Task: estimate the r²SCAN result for Nb3Mo13 [#38].
Answer: cell volume V 512.4 Å³, number of formula units Z 2 and volume per atom 16.01 Å³

Task: estimate the r²SCAN result for LaAu2InO4 [#12].
Answer: unit cell volume (16 atoms) 274.4 Å³

Task: estimate the PBEsol result for BaRuPF [#129].
Answer: unit cell volume 153.2 Å³ and number of formula units Z 2

Q: What does r²SCAN give for Sc3ZrCo2Ga2 [#224]?
A: The conventional cell volume is 280.5 Å³ and the number of formula units Z is 2.